Computed values

* α-quartz GeO2 (P3121), Y on Ge's site: PBE0 (remark: Y_Ge can rearrange into a lower defect; the host may rearrange around Y_Ge(+1)) trap level E<sub>t</sub> − E<sub>v</sub> (0/+1) 1.52 eV
* Mg4CdS5 (I-4m2), F on S's site, site 4f at 0 0.5 0.05: r2SCAN with HSE06 band edges trap level E<sub>t</sub> − E<sub>v</sub> (−1/+1) 2.53 eV, trap depth E<sub>c</sub> − E<sub>t</sub> (−1/+1) 1.21 eV
* diamond cubic Si (Fd-3m), S on Si's site next to Sn on Si's site: r2SCAN trap level E<sub>t</sub> − E<sub>v</sub> (+1/+2) 0.30 eV, trap level E<sub>t</sub> − E<sub>v</sub> (0/+1) 0.64 eV
* B6 Br1 K3 O10 (R3m, No. 160), Ba substituting for K: r2SCAN with HSE06 band edges trap level E<sub>t</sub> − E<sub>v</sub> (0/+1) 5.52 eV, trap depth E<sub>c</sub> − E<sub>t</sub> (0/+1) 1.13 eV, trap level E<sub>t</sub> − E<sub>v</sub> (−1/0) 6.41 eV, trap depth E<sub>c</sub> − E<sub>t</sub> (−1/0) 0.24 eV